DFT results

BaSbF5 in Pbcm, No. 57 | r2SCAN | phonon cutoff frequency 537 cm-1 | zone-center wavenumber νLO of the highest longitudinal mode 537 cm-1 | first moment of the normalized phonon density of states 219 cm-1 | ΘD from the first moment of the phonon DOS 420 K | width of the widest forbidden frequency range between phonon bands 35 cm-1 | zero-point energy 40.7 meV/atom
CdIn4P4Se in R3m, No. 160 | r²SCAN+rVV10 | phonon cutoff frequency 341 cm-1 | zone-center wavenumber νLO of the highest longitudinal mode 339 cm-1 | first moment of the normalized phonon density of states 189 cm-1 | ΘD from the first moment of the phonon DOS 363 K | width of the widest forbidden frequency range between phonon bands 70 cm-1 | zero-point energy 35.2 meV/atom
Lu7YO12 in I212121, No. 24 | r2SCAN | phonon cutoff frequency 625 cm-1 | zone-center wavenumber νLO of the highest longitudinal mode 618 cm-1 | first moment of the normalized phonon density of states 314 cm-1 | ΘD from the first moment of the phonon DOS 602 K | width of the widest forbidden frequency range between phonon bands 39 cm-1 | zero-point energy 58.4 meV/atom
LaCuTe2 in P2/m, No. 10 | r²SCAN+rVV10 | phonon cutoff frequency 175 cm-1 | zone-center wavenumber νLO of the highest longitudinal mode 170 cm-1 | first moment of the normalized phonon density of states 106 cm-1 | ΘD from the first moment of the phonon DOS 203 K | width of the widest forbidden frequency range between phonon bands 0 cm-1 | zero-point energy 19.7 meV/atom
Cs2AgTaS4 in Fddd | r²SCAN+rVV10 | phonon cutoff frequency 428 cm-1 | first moment of the normalized phonon density of states 160 cm-1 | ΘD from the first moment of the phonon DOS 307 K | width of the widest forbidden frequency range between phonon bands 140 cm-1 | zero-point energy 29.8 meV/atom | specific heat cv at 298 K 0.271 kJ/(kg K)
GaTaO4 in Cmmm | r2SCAN | phonon cutoff frequency 839 cm-1 | first moment of the normalized phonon density of states 379 cm-1 | ΘD from the first moment of the phonon DOS 727 K | width of the widest forbidden frequency range between phonon bands 0 cm-1 | zero-point energy 70.5 meV/atom | specific heat cv at 298 K 0.354 kJ/(kg K)
SrCu2(BO3)2 in I-42m, No. 121 | r2SCAN | phonon cutoff frequency 1424 cm-1 | zone-center wavenumber νLO of the highest longitudinal mode 1400 cm-1 | first moment of the normalized phonon density of states 480 cm-1 | ΘD from the first moment of the phonon DOS 921 K | width of the widest forbidden frequency range between phonon bands 245 cm-1 | zero-point energy 89.3 meV/atom
Rb2CdP2O7 in P21/c, No. 14 | r2SCAN | phonon cutoff frequency 1212 cm-1 | zone-center wavenumber νLO of the highest longitudinal mode 1212 cm-1 | first moment of the normalized phonon density of states 415 cm-1 | ΘD from the first moment of the phonon DOS 797 K | width of the widest forbidden frequency range between phonon bands 122 cm-1 | zero-point energy 77.2 meV/atom
TlHgAsS3 in Cmce | r²SCAN+rVV10 | phonon cutoff frequency 383 cm-1 | first moment of the normalized phonon density of states 155 cm-1 | ΘD from the first moment of the phonon DOS 297 K | width of the widest forbidden frequency range between phonon bands 34 cm-1 | zero-point energy 28.8 meV/atom | specific heat cv at 298 K 0.243 kJ/(kg K)
Ba2Ta15O32 in R-3, No. 148 | r2SCAN (remark: may be too low, without LO-TO splitting) | phonon cutoff frequency 886 cm-1
Dy3GaS6 in Cmc21, No. 36 | r2SCAN | phonon cutoff frequency 382 cm-1 | zone-center wavenumber νLO of the highest longitudinal mode 382 cm-1 | first moment of the normalized phonon density of states 197 cm-1 | ΘD from the first moment of the phonon DOS 378 K | width of the widest forbidden frequency range between phonon bands 8 cm-1 | zero-point energy 36.6 meV/atom
RbCuGaF6 in C2, No. 5 | r2SCAN | phonon cutoff frequency 561 cm-1 | zone-center wavenumber νLO of the highest longitudinal mode 561 cm-1 | first moment of the normalized phonon density of states 258 cm-1 | ΘD from the first moment of the phonon DOS 495 K | width of the widest forbidden frequency range between phonon bands 20 cm-1 | zero-point energy 47.9 meV/atom
YAsS in Pnma, No. 62 | r2SCAN (remark: may be too low, without LO-TO splitting) | phonon cutoff frequency 303 cm-1
FeVSe2 in P-4m2, No. 115 | r²SCAN+rVV10 | phonon cutoff frequency 343 cm-1 | first moment of the normalized phonon density of states 183 cm-1 | ΘD from the first moment of the phonon DOS 351 K | width of the widest forbidden frequency range between phonon bands 41 cm-1 | zero-point energy 34.0 meV/atom | specific heat cv at 298 K 0.349 kJ/(kg K)
ZrCuGeAs in P4/nmm, No. 129 | r2SCAN | phonon cutoff frequency 238 cm-1 | first moment of the normalized phonon density of states 165 cm-1 | ΘD from the first moment of the phonon DOS 317 K | width of the widest forbidden frequency range between phonon bands 0 cm-1 | zero-point energy 30.7 meV/atom | specific heat cv at 298 K 0.312 kJ/(kg K)
Rb4PbBr6 in R-3c, No. 167 | r²SCAN+rVV10 | phonon cutoff frequency 142 cm-1 | zone-center wavenumber νLO of the highest longitudinal mode 142 cm-1 | first moment of the normalized phonon density of states 74 cm-1 | ΘD from the first moment of the phonon DOS 141 K | width of the widest forbidden frequency range between phonon bands 0 cm-1 | zero-point energy 13.7 meV/atom
LaMgSn2 in I-42m | r2SCAN (remark: may be too low, without LO-TO splitting) | phonon cutoff frequency 215 cm-1
La2TeS2 in P-3m1 | r²SCAN+rVV10 | phonon cutoff frequency 300 cm-1 | zone-center wavenumber νLO of the highest longitudinal mode 300 cm-1 | first moment of the normalized phonon density of states 152 cm-1 | ΘD from the first moment of the phonon DOS 291 K | width of the widest forbidden frequency range between phonon bands 37 cm-1 | zero-point energy 28.2 meV/atom
LiFeAs in P4/nmm | r2SCAN (remark: may be too low, without LO-TO splitting) | phonon cutoff frequency 351 cm-1
CaZnGeO4 in Cmcm, No. 63 | r2SCAN | phonon cutoff frequency 808 cm-1 | zone-center wavenumber νLO of the highest longitudinal mode 808 cm-1 | first moment of the normalized phonon density of states 359 cm-1 | ΘD from the first moment of the phonon DOS 688 K | width of the widest forbidden frequency range between phonon bands 95 cm-1 | zero-point energy 66.7 meV/atom
C5H6LiN3O3 in P21/c, No. 14 | r²SCAN+rVV10 | phonon cutoff frequency 3759 cm-1 | zone-center wavenumber νLO of the highest longitudinal mode 3759 cm-1 | first moment of the normalized phonon density of states 1028 cm-1 | ΘD from the first moment of the phonon DOS 1973 K | width of the widest forbidden frequency range between phonon bands 1393 cm-1 | zero-point energy 191.2 meV/atom
Ba2GeO4 in Pnma, No. 62 | r2SCAN | phonon cutoff frequency 757 cm-1 | zone-center wavenumber νLO of the highest longitudinal mode 757 cm-1 | first moment of the normalized phonon density of states 290 cm-1 | ΘD from the first moment of the phonon DOS 557 K | width of the widest forbidden frequency range between phonon bands 214 cm-1 | zero-point energy 54.0 meV/atom
B2 HfCo | r2SCAN | phonon cutoff frequency 201 cm-1 | first moment of the normalized phonon density of states 150 cm-1 | ΘD from the first moment of the phonon DOS 288 K | width of the widest forbidden frequency range between phonon bands 0 cm-1 | zero-point energy 27.9 meV/atom | specific heat cv at 298 K 0.201 kJ/(kg K)
ordered Mg0.9375Zn0.0625O in P4/mmm, No. 123 | r2SCAN | phonon cutoff frequency 711 cm-1 | zone-center wavenumber νLO of the highest longitudinal mode 711 cm-1 | first moment of the normalized phonon density of states 393 cm-1 | ΘD from the first moment of the phonon DOS 754 K | width of the widest forbidden frequency range between phonon bands 0 cm-1 | zero-point energy 73.1 meV/atom
ThNI in P4/nmm | r²SCAN+rVV10 | phonon cutoff frequency 662 cm-1 | zone-center wavenumber νLO of the highest longitudinal mode 619 cm-1 | first moment of the normalized phonon density of states 225 cm-1 | ΘD from the first moment of the phonon DOS 431 K | width of the widest forbidden frequency range between phonon bands 147 cm-1 | zero-point energy 41.8 meV/atom
MgMo2O4 in Fd-3m, No. 227 | r²SCAN+U | phonon cutoff frequency 657 cm-1 | zone-center wavenumber νLO of the highest longitudinal mode 657 cm-1 | first moment of the normalized phonon density of states 370 cm-1 | ΘD from the first moment of the phonon DOS 710 K | width of the widest forbidden frequency range between phonon bands 33 cm-1 | zero-point energy 68.8 meV/atom
Er3BeCrS7 in P63, No. 173 | r2SCAN | phonon cutoff frequency 560 cm-1 | zone-center wavenumber νLO of the highest longitudinal mode 551 cm-1 | first moment of the normalized phonon density of states 231 cm-1 | ΘD from the first moment of the phonon DOS 444 K | width of the widest forbidden frequency range between phonon bands 153 cm-1 | zero-point energy 43.0 meV/atom
ScRh3 in Pm-3m, No. 221 | r2SCAN | phonon cutoff frequency 246 cm-1 | first moment of the normalized phonon density of states 163 cm-1 | ΘD from the first moment of the phonon DOS 313 K | width of the widest forbidden frequency range between phonon bands 0 cm-1 | zero-point energy 30.3 meV/atom | specific heat cv at 298 K 0.267 kJ/(kg K)
Zr4Zn2O in C2/m, No. 12 | r2SCAN | phonon cutoff frequency 441 cm-1 | first moment of the normalized phonon density of states 187 cm-1 | ΘD from the first moment of the phonon DOS 359 K | width of the widest forbidden frequency range between phonon bands 88 cm-1 | zero-point energy 34.8 meV/atom | specific heat cv at 298 K 0.315 kJ/(kg K)
Fe2Sn(PO4)3 in R-3c, No. 167 | r²SCAN+U (remark: Force constants that were fitted to randomly displaced supercells do give a clearly imaginary mode, which these waves may have missed) | phonon cutoff frequency 1237 cm-1 | zone-center wavenumber νLO of the highest longitudinal mode 1237 cm-1 | first moment of the normalized phonon density of states 467 cm-1 | ΘD from the first moment of the phonon DOS 896 K | width of the widest forbidden frequency range between phonon bands 246 cm-1 | zero-point energy 86.9 meV/atom
HfFeSi in Pnma, No. 62 | r2SCAN (remark: may be too low, without LO-TO splitting) | phonon cutoff frequency 410 cm-1
Ba3Sc2O5Se in P4/mmm, No. 123 | r2SCAN | phonon cutoff frequency 778 cm-1 | zone-center wavenumber νLO of the highest longitudinal mode 778 cm-1 | first moment of the normalized phonon density of states 251 cm-1 | ΘD from the first moment of the phonon DOS 482 K | width of the widest forbidden frequency range between phonon bands 63 cm-1 | zero-point energy 46.8 meV/atom